Simulation summary

We ran r2SCAN+rVV10 on TlPd2Te3 (space group R-3m) and found that its cell volume V (hexagonal axes) is 990.7 Å³ and its number of atoms in the cell is 36. When Y$_{3}$SbTe$_{2}$ (space group Immm) is calculated with HSEsol, the cell volume V is 340.2 Å³ and the number of formula units Z is 2. We ran PET-MAD-S 1.6+D3(BJ) (machine-learned potential) on Fr$_{3}$Y$_{2}$LuS$_{6}$ (space group C2/m) and found that its cell volume V (24 atoms) is 700.8 Å³ and its volume per atom is 29.20 Å³. We ran SevenNet-l3i5 (machine-learned potential) on CuZn$_{2}$Ge (space group P6$_{3}$/mmc) and found that its cell volume V is 123.5 Å³ and its number of formula units Z is 2.